DFT results

1. monoclinic ordered La3SbTe0.5Se1.5 in C2/m: r2SCAN+rVV10 mean Bader basin volume (La) 24.1 Å³, mean Bader basin volume (Sb) 42.8 Å³, mean Bader basin volume (Te) 41.8 Å³, mean Bader basin volume (Se) 34.1 Å³
2. Mn3ZnCN in P-3m1: r2SCAN meta-GGA mean Bader basin volume (Mn) 9.5 Å³, mean Bader basin volume (Zn) 15.9 Å³, mean Bader basin volume (C) 9.8 Å³, mean Bader basin volume (N) 10.0 Å³
3. orthorhombic Nb12NiAl3 in Pmmm: r2SCAN meta-GGA mean Bader basin volume (Nb) 17.6 Å³, mean Bader basin volume (Ni) 16.6 Å³, mean Bader basin volume (Al) 15.4 Å³
4. monoclinic NaCaBeF5 in C2/c: r2SCAN meta-GGA mean Bader basin volume (Na) 9.5 Å³, mean Bader basin volume (Ca) 11.6 Å³, mean Bader basin volume (Be) 1.3 Å³, mean Bader basin volume (F) 17.1 Å³
5. cubic BaSrZrNbO6 in F-43m: r2SCAN meta-GGA mean Bader basin volume (Ba) 21.7 Å³, mean Bader basin volume (Sr) 17.4 Å³, mean Bader basin volume (Zr) 10.1 Å³, mean Bader basin volume (Nb) 9.5 Å³, mean Bader basin volume (O) 13.6 Å³
6. orthorhombic C4H10O2SSn in Pnma: r2SCAN+rVV10 mean Bader basin volume (Sn) 15.4 Å³, mean Bader basin volume (H) 6.9 Å³, mean Bader basin volume (C) 10.7 Å³, mean Bader basin volume (O) 15.8 Å³, mean Bader basin volume (S) 33.2 Å³
7. orthorhombic C3H8ON2 in P21212: r2SCAN+rVV10 mean Bader basin volume (C) 7.2 Å³, mean Bader basin volume (H) 5.7 Å³, mean Bader basin volume (O) 16.8 Å³, mean Bader basin volume (N) 14.0 Å³
8. tetragonal Y4PTe3 in I4/mmm: r2SCAN+rVV10 mean Bader basin volume (Y) 16.8 Å³, mean Bader basin volume (P) 34.1 Å³, mean Bader basin volume (Te) 39.7 Å³
9. orthorhombic NbIrSi in Pnma: r2SCAN meta-GGA mean Bader basin volume (Nb) 13.4 Å³, mean Bader basin volume (Ir) 20.0 Å³, mean Bader basin volume (Si) 11.0 Å³
10. triclinic C14H14B2N2NiO8S4 in P-1: r2SCAN+rVV10 mean Bader basin volume (N) 13.1 Å³, mean Bader basin volume (H) 4.2 Å³, mean Bader basin volume (Ni) 11.5 Å³, mean Bader basin volume (B) 2.0 Å³, mean Bader basin volume (C) 9.6 Å³, mean Bader basin volume (O) 18.2 Å³
11. trigonal La3Rh4Bi2Sb2 in P-3m1: r2SCAN meta-GGA mean Bader basin volume (La) 21.7 Å³, mean Bader basin volume (Rh) 23.5 Å³, mean Bader basin volume (Bi) 27.2 Å³, mean Bader basin volume (Sb) 26.5 Å³
12. tetragonal FePt6Sn in P4/mmm: r2SCAN meta-GGA mean Bader basin volume (Fe) 9.6 Å³, mean Bader basin volume (Pt) 16.8 Å³, mean Bader basin volume (Sn) 13.5 Å³
13. CaCoGa2 in R-3m: r2SCAN meta-GGA mean Bader basin volume (Ca) 14.8 Å³, mean Bader basin volume (Co) 19.0 Å³, mean Bader basin volume (Ga) 20.9 Å³
14. cubic Ba2PuZrO6 in Fm-3m: r2SCAN+U mean Bader basin volume (Ba) 23.9 Å³, mean Bader basin volume (Pu) 15.3 Å³, mean Bader basin volume (Zr) 9.9 Å³, mean Bader basin volume (O) 14.5 Å³
15. hexagonal Y3Mg3IrPt2 in P-62m: r2SCAN meta-GGA mean Bader basin volume (Y) 16.2 Å³, mean Bader basin volume (Mg) 6.9 Å³, mean Bader basin volume (Ir) 44.1 Å³, mean Bader basin volume (Pt) 38.0 Å³
16. trigonal Ba3CeMn2O9 in P-3m1: r2SCAN+U mean Bader basin volume (Ba) 21.1 Å³, mean Bader basin volume (Ce) 14.6 Å³, mean Bader basin volume (Mn) 6.9 Å³, mean Bader basin volume (O) 12.3 Å³
17. rhombohedral Zr2Pt3Au3 in R32: r2SCAN meta-GGA mean Bader basin volume (Zr) 12.8 Å³, mean Bader basin volume (Pt) 19.5 Å³, mean Bader basin volume (Au) 19.1 Å³
18. La5Pd2Sn in I4/mcm: r2SCAN meta-GGA mean Bader basin volume (La) 27.1 Å³, mean Bader basin volume (Pd) 30.5 Å³, mean Bader basin volume (Sn) 42.9 Å³
19. monoclinic NaSeO2Cl in P21/m: r2SCAN meta-GGA mean Bader basin volume (Na) 8.8 Å³, mean Bader basin volume (Se) 13.7 Å³, mean Bader basin volume (Cl) 33.0 Å³, mean Bader basin volume (O) 14.7 Å³
20. Tl3SbS4 in P-1: r2SCAN+rVV10 mean Bader basin volume (Tl) 29.1 Å³, mean Bader basin volume (Sb) 18.1 Å³, mean Bader basin volume (S) 28.7 Å³
21. Sr3Mg4Ga4 in Immm: r2SCAN meta-GGA mean Bader basin volume (Sr) 21.3 Å³, mean Bader basin volume (Mg) 10.1 Å³, mean Bader basin volume (Ga) 44.8 Å³
22. monoclinic Tl3Ba2NpS6 in C2/m: r2SCAN+rVV10 mean Bader basin volume (Tl) 32.5 Å³, mean Bader basin volume (Ba) 27.3 Å³, mean Bader basin volume (Np) 18.4 Å³, mean Bader basin volume (S) 30.9 Å³
23. C6H11N3O3 in P21: r2SCAN+rVV10 mean Bader basin volume (C) 7.7 Å³, mean Bader basin volume (H) 5.2 Å³, mean Bader basin volume (O) 17.2 Å³, mean Bader basin volume (N) 13.2 Å³
24. trigonal ordered Ba0.5Ca0.5GaAl in P-3m1: r2SCAN meta-GGA mean Bader basin volume (Ba) 30.4 Å³, mean Bader basin volume (Ca) 15.3 Å³, mean Bader basin volume (Ga) 37.1 Å³, mean Bader basin volume (Al) 19.8 Å³
25. orthorhombic Cu5PS4Cl2 in Amm2: r2SCAN meta-GGA mean Bader basin volume (Cu) 13.1 Å³, mean Bader basin volume (P) 11.3 Å³, mean Bader basin volume (S) 20.3 Å³, mean Bader basin volume (Cl) 23.3 Å³
26. orthorhombic La12Co5Ge in Immm: r2SCAN meta-GGA mean Bader basin volume (La) 28.2 Å³, mean Bader basin volume (Co) 23.3 Å³, mean Bader basin volume (Ge) 39.4 Å³
27. triclinic C35H38O5 in P1: r2SCAN+rVV10 mean Bader basin volume (C) 10.0 Å³, mean Bader basin volume (H) 6.0 Å³, mean Bader basin volume (O) 15.1 Å³
28. Hf10CuSb5 in I422: r2SCAN meta-GGA mean Bader basin volume (Hf) 17.3 Å³, mean Bader basin volume (Cu) 18.4 Å³, mean Bader basin volume (Sb) 28.2 Å³
29. tetragonal ScAg4 in I4/m: r2SCAN meta-GGA mean Bader basin volume (Sc) 11.2 Å³, mean Bader basin volume (Ag) 19.4 Å³
30. orthorhombic KCuHfF7 in Cmcm: r2SCAN+U mean Bader basin volume (K) 19.3 Å³, mean Bader basin volume (Cu) 9.4 Å³, mean Bader basin volume (Hf) 9.2 Å³, mean Bader basin volume (F) 13.5 Å³
31. C18H10Cr2O6 in P21/c: r2SCAN+rVV10 mean Bader basin volume (Cr) 9.0 Å³, mean Bader basin volume (H) 5.6 Å³, mean Bader basin volume (C) 10.4 Å³, mean Bader basin volume (O) 19.5 Å³
32. hexagonal Sr2PtAl3 in P63/mmc: r2SCAN meta-GGA mean Bader basin volume (Sr) 18.9 Å³, mean Bader basin volume (Pt) 37.2 Å³, mean Bader basin volume (Al) 19.2 Å³